Compound; Space group; Theory; Mean interband ε2 from 800 to 2500 nm
CaTaIr2Al; I-4m2; r2SCAN; 30